Calculated properties

PBEsol+DMFT run on Fe3ZnAl4 (space group P4/mmm), neutral Zn-on-Fe antisite (site 2 of 3), 32-atom cell finished: highest long-lived on-site d-electron moment in the paramagnetic (PM) phase = 0.987 Bohr magnetons, maximum equal-time d-shell moment = 1.863 Bohr magnetons
PBEsol+DMFT run on β-MoSi2, ε_biax = -0.8% in the (10-10) plane finished: highest long-lived on-site d-electron moment in the paramagnetic (PM) phase = 0.000 Bohr magnetons, maximum equal-time d-shell moment = 1.671 Bohr magnetons